Calculated properties

When p-type transport in Te2SO7 (No. 31) is calculated with HSE06 + spin-orbit coupling, the (PF/τ)_max (300 K) is 7.2 ×10¹⁰ W/(m K² s), the (PF/τ)_max (600 K) is 13 ×10¹⁰ W/(m K² s) and the (PF/τ)_max (900 K) is 16 ×10¹⁰ W/(m K² s).

We ran r²SCAN + spin-orbit coupling on holes in CaTa2O6 (Pm-3) and found that its (PF/τ)_max (300 K) is 17 ×10¹⁰ W/(m K² s), its (PF/τ)_max (600 K) is 27 ×10¹⁰ W/(m K² s) and its (PF/τ)_max (900 K) is 29 ×10¹⁰ W/(m K² s).

We ran HSE06 + spin-orbit coupling on holes in Cd2Sn2Sb3As (C2) and found that its (PF/τ)_max (300 K) is 4.0 ×10¹⁰ W/(m K² s), its (PF/τ)_max (600 K) is 14 ×10¹⁰ W/(m K² s) and its (PF/τ)_max (900 K) is 29 ×10¹⁰ W/(m K² s).

When electrons in Pt3Ge (I4/mcm) is calculated with HSE06 + spin-orbit coupling, the (PF/τ)_max (300 K) is 7.5 ×10¹⁰ W/(m K² s), the (PF/τ)_max (600 K) is 15 ×10¹⁰ W/(m K² s) and the (PF/τ)_max (900 K) is 20 ×10¹⁰ W/(m K² s).

When conduction-band electrons in SnHgS (No. 11) is calculated with HSE06 + spin-orbit coupling, the maximum S²σ/τ at 900 K for abs(S) ≥ 100 μV/K is 78 ×10¹⁰ W/(m K² s).

When p-type transport in HfPtBa2O6 (No. 225) is calculated with HSE06 + spin-orbit coupling, the (PF/τ)_max (300 K) is 16 ×10¹⁰ W/(m K² s), the (PF/τ)_max (600 K) is 30 ×10¹⁰ W/(m K² s) and the (PF/τ)_max (900 K) is 35 ×10¹⁰ W/(m K² s).

When p-type transport in phenakite-type MoLi2O4 is calculated with r²SCAN + spin-orbit coupling (remark: The holes are so heavy that they may hop rather than move in bands, which the calculation assumes), the (PF/τ)_max (300 K) is 5.3 ×10¹⁰ W/(m K² s), the (PF/τ)_max (600 K) is 4.6 ×10¹⁰ W/(m K² s) and the (PF/τ)_max (900 K) is 4.1 ×10¹⁰ W/(m K² s).

We ran r²SCAN + spin-orbit coupling on p-type transport in DyLiGe (No. 189) (remark: The undoped crystal's own electrons and holes change the coefficient by 10 μV/K or more up to 10²⁰ per cm³ at 300 K, up to 10²⁰ at 600 K and up to 10²¹ at 900 K, and the second set's often at heavier doping and lower temperature too. Those values, of which some even have their sign reversed, hang on the overlap, and on giving electrons and holes the same relaxation time. r2SCAN can close a real gap. In the DFT code and without spin-orbit coupling, HSE06 gives these bands no gap) and found that its (PF/τ)_max (300 K) is 8.7 ×10¹⁰ W/(m K² s), its (PF/τ)_max (600 K) is 19 ×10¹⁰ W/(m K² s) and its (PF/τ)_max (900 K) is 35 ×10¹⁰ W/(m K² s).

When electrons in PrBi2O4Br (P4/mmm) is calculated with r²SCAN + spin-orbit coupling, the (PF/τ)_max (300 K) is 2.5 ×10¹⁰ W/(m K² s), the (PF/τ)_max (600 K) is 6.9 ×10¹⁰ W/(m K² s) and the (PF/τ)_max (900 K) is 12 ×10¹⁰ W/(m K² s).

We ran r²SCAN + spin-orbit coupling on holes in NaCdAs (Pnma) (remark: The undoped crystal's own electrons and holes change the coefficient by 10 μV/K or more up to 10¹⁹ per cm³ at 300 K, up to 10¹⁹ at 600 K and up to 10²⁰ at 900 K, and the second set's often at heavier doping and lower temperature too. Those values, of which some even have their sign reversed, hang on the gap, and on giving electrons and holes the same relaxation time. r2SCAN can close a real gap. HSE06 gives these bands a gap of 0.14 eV) and found that its (PF/τ)_max (900 K) is 36 ×10¹⁰ W/(m K² s).

When p-type transport in Sn3F8 (No. 14) is calculated with r²SCAN + spin-orbit coupling, the (PF/τ)_max (300 K) is 9.8 ×10¹⁰ W/(m K² s), the (PF/τ)_max (600 K) is 15 ×10¹⁰ W/(m K² s) and the (PF/τ)_max (900 K) is 18 ×10¹⁰ W/(m K² s).

We ran r²SCAN + spin-orbit coupling on holes in Sr2ScAlS5 (Cmc21) and found that its (PF/τ)_max (300 K) is 6.0 ×10¹⁰ W/(m K² s), its (PF/τ)_max (600 K) is 15 ×10¹⁰ W/(m K² s) and its (PF/τ)_max (900 K) is 24 ×10¹⁰ W/(m K² s).

When p-type transport in SrP3 (No. 12) is calculated with r²SCAN + spin-orbit coupling (remark: The undoped crystal's own electrons and holes change the coefficient by 10 μV/K or more up to 10¹⁸ per cm³ at 600 K and up to 10¹⁹ at 900 K, and the second set's often at heavier doping and lower temperature too. Those values, of which some even have their sign reversed, hang on the gap, and on giving electrons and holes the same relaxation time. r2SCAN usually makes a gap too narrow. HSE06 gives these bands a gap of 0.96 eV), the (PF/τ)_max (300 K) is 14 ×10¹⁰ W/(m K² s), the (PF/τ)_max (600 K) is 26 ×10¹⁰ W/(m K² s) and the (PF/τ)_max (900 K) is 32 ×10¹⁰ W/(m K² s).

When conduction-band electrons in Ga2Te3 (No. 109) is calculated with r²SCAN + spin-orbit coupling (remark: The undoped crystal's own electrons and holes change the coefficient by 10 μV/K or more up to 10¹⁸ per cm³ at 900 K, and the second set's often at heavier doping and lower temperature too. Those values hang on the gap, and on giving electrons and holes the same relaxation time. r2SCAN usually makes a gap too narrow. HSE06 gives these bands a gap of 1.41 eV), the (PF/τ)_max (300 K) is 12 ×10¹⁰ W/(m K² s), the (PF/τ)_max (600 K) is 29 ×10¹⁰ W/(m K² s) and the (PF/τ)_max (900 K) is 39 ×10¹⁰ W/(m K² s).

We ran r²SCAN + spin-orbit coupling on p-type transport in SnAuAs (No. 5) (remark: The undoped crystal's own electrons and holes change the coefficient by 10 μV/K or more up to 10¹⁹ per cm³ at 300 K, up to 10²⁰ at 600 K and up to 10²⁰ at 900 K, and the second set's often at heavier doping and lower temperature too. Those values, of which some even have their sign reversed, hang on the gap, and on giving electrons and holes the same relaxation time. r2SCAN usually makes a gap too narrow. HSE06 gives these bands a gap of 0.14 eV) and found that its (PF/τ)_max (300 K) is 11 ×10¹⁰ W/(m K² s), its (PF/τ)_max (600 K) is 35 ×10¹⁰ W/(m K² s) and its (PF/τ)_max (900 K) is 63 ×10¹⁰ W/(m K² s).

When conduction-band electrons in Ti2ZrBa3O9 (No. 164) is calculated with r²SCAN + spin-orbit coupling, the (PF/τ)_max (300 K) is 27 ×10¹⁰ W/(m K² s), the (PF/τ)_max (600 K) is 66 ×10¹⁰ W/(m K² s) and the (PF/τ)_max (900 K) is 95 ×10¹⁰ W/(m K² s).

When p-type transport in ZnCd2Hg2Se5 (No. 119) is calculated with HSE06 + spin-orbit coupling, the (PF/τ)_max (300 K) is 4.9 ×10¹⁰ W/(m K² s), the (PF/τ)_max (600 K) is 15 ×10¹⁰ W/(m K² s) and the (PF/τ)_max (900 K) is 28 ×10¹⁰ W/(m K² s).

We ran HSE06 + spin-orbit coupling on p-type transport in SnP2Se3S3 (No. 146) and found that its (PF/τ)_max (300 K) is 20 ×10¹⁰ W/(m K² s), its (PF/τ)_max (600 K) is 32 ×10¹⁰ W/(m K² s) and its (PF/τ)_max (900 K) is 35 ×10¹⁰ W/(m K² s).

We ran r²SCAN + spin-orbit coupling on conduction-band electrons in AlAgSe2 (No. 84) and found that its (PF/τ)_max (300 K) is 9.4 ×10¹⁰ W/(m K² s), its (PF/τ)_max (600 K) is 28 ×10¹⁰ W/(m K² s) and its (PF/τ)_max (900 K) is 50 ×10¹⁰ W/(m K² s).

We ran r²SCAN + spin-orbit coupling on electrons in Al5O3N3 (Pmm2) and found that its maximum S²σ/τ at 600 K for abs(S) ≥ 100 μV/K is 17 ×10¹⁰ W/(m K² s) and its maximum S²σ/τ at 900 K for abs(S) ≥ 100 μV/K is 36 ×10¹⁰ W/(m K² s).

When p-type transport in ThSrBr6 (No. 51) is calculated with r²SCAN + spin-orbit coupling, the (PF/τ)_max (300 K) is 4.1 ×10¹⁰ W/(m K² s), the (PF/τ)_max (600 K) is 8.4 ×10¹⁰ W/(m K² s) and the (PF/τ)_max (900 K) is 11 ×10¹⁰ W/(m K² s).

We ran r²SCAN + spin-orbit coupling on conduction-band electrons in MoNa5O4N (No. 63) and found that its (PF/τ)_max (300 K) is 7.2 ×10¹⁰ W/(m K² s), its (PF/τ)_max (600 K) is 8.6 ×10¹⁰ W/(m K² s) and its (PF/τ)_max (900 K) is 7.4 ×10¹⁰ W/(m K² s).

We ran HSE06 + spin-orbit coupling on holes in BaZnSi3O8 (P-1) (remark: The holes are so heavy that they may hop rather than move in bands, which the calculation assumes) and found that its (PF/τ)_max (300 K) is 5.5 ×10¹⁰ W/(m K² s), its (PF/τ)_max (600 K) is 5.8 ×10¹⁰ W/(m K² s) and its (PF/τ)_max (900 K) is 5.5 ×10¹⁰ W/(m K² s).

We ran r²SCAN + spin-orbit coupling on holes in LiTbGe (P-62m) (remark: The undoped crystal's own electrons and holes change the coefficient by 10 μV/K or more up to 10²⁰ per cm³ at 300 K, up to 10²⁰ at 600 K and up to 10²¹ at 900 K, and the second set's often at heavier doping and lower temperature too. Those values, of which some even have their sign reversed, hang on the overlap, and on giving electrons and holes the same relaxation time. r2SCAN can close a real gap. In the DFT code and without spin-orbit coupling, HSE06 gives these bands no gap) and found that its (PF/τ)_max (300 K) is 8.8 ×10¹⁰ W/(m K² s), its (PF/τ)_max (600 K) is 23 ×10¹⁰ W/(m K² s) and its (PF/τ)_max (900 K) is 38 ×10¹⁰ W/(m K² s).